r²SCAN+rVV10 with HSE06 band edges gives the ZrS2(0001)/Al2TiO5(010) interface a valence-band offset (film minus the substrate) of 2.41 eV and a conduction-band offset (film minus the substrate) of -0.645 eV.

r²SCAN+rVV10 with HSE06 band edges gives the NbRuSb(110)/CdF2(110) interface a valence-band offset (film minus the substrate) of 4.60 eV and a conduction-band offset (film minus the substrate) of 0.369 eV.

r²SCAN+rVV10 with HSE06 band edges gives the Sr3P2O8(01-12)/SrO(100) interface a valence-band offset (film minus the substrate) of -1.98 eV and a conduction-band offset (film minus the substrate) of 0.778 eV.

r²SCAN+rVV10 with HSE06 band edges predicts that the KAuO2(011)/CuBS2(110) interface has a valence-band offset (film minus the substrate) of -1.49 eV and a conduction-band offset (film minus the substrate) of -1.32 eV.

r²SCAN+rVV10 with HSE06 band edges gives the Sr3Ti2O7(001)/Li2S(110) interface a valence-band offset (film minus the substrate) of -0.740 eV and a conduction-band offset (film minus the substrate) of -1.61 eV.

r²SCAN+rVV10 with HSE06 band edges gives the LaGaO3(001)/La2Si2O7(011) interface a valence-band offset (film minus the substrate) of 0.11 eV and a conduction-band offset (film minus the substrate) of -1.33 eV.

r²SCAN+rVV10 with HSE06 band edges gives the CaMnO3(001)/CaF2(110) interface a valence-band offset (film minus the substrate) of 2.63 eV and a conduction-band offset (film minus the substrate) of -4.95 eV.

r²SCAN+rVV10 predicts that I-42d MgGeAs2(110) on I-42d CuInSe2(110) (remark: not checked against measurements) has a valence-band offset (film minus the substrate) of -0.29 eV and a conduction-band offset (film minus the substrate) of 0.91 eV.

r²SCAN+rVV10 with HSE06 band edges gives the zinc-blende BN(110)/Ag2SiO3(011) interface a valence-band offset (film minus the substrate) of 0.26 eV and a conduction-band offset (film minus the substrate) of 4.03 eV.

r²SCAN+rVV10 gives P-4m2 AlGaAs2(100) [zincblende (110)] on I-42d ZnSiAs2(110) (remark: not checked against measurements) a valence-band offset (film minus the substrate) of -0.13 eV and a conduction-band offset (film minus the substrate) of -0.09 eV.

r²SCAN+rVV10 with HSE06 band edges gives the InN(10-10)/InVO4(011) interface a valence-band offset (film minus the substrate) of 3.07 eV and a conduction-band offset (film minus the substrate) of -0.90 eV.

HSE06 predicts that the CdSnP2(110)/InP(110) interface (remark: not checked against measurements) has a valence-band offset (film minus the substrate) of 0.03 eV and a conduction-band offset (film minus the substrate) of -0.15 eV.

r²SCAN+rVV10 with HSE06 band edges predicts that the CaSc2O4(100)/hexagonal MoTe2(0001) interface has a valence-band offset (film minus the substrate) of -0.37 eV and a conduction-band offset (film minus the substrate) of 3.62 eV.

r²SCAN+rVV10 with HSE06 band edges gives the BaF2(111)/ε-GaSe(0001) interface a valence-band offset (film minus the substrate) of -3.61 eV and a conduction-band offset (film minus the substrate) of 3.44 eV.